Computed values

V2Si4O11 (P-1, triclinic), T/K = 300
functional: r2SCAN+U
frequency at which the normalised accumulated lattice thermal conductivity for 100 nm crystallites reaches 50%: 75 cm⁻¹
frequency at which the normalised accumulated lattice thermal conductivity for 100 nm crystallites reaches 90%: 279 cm⁻¹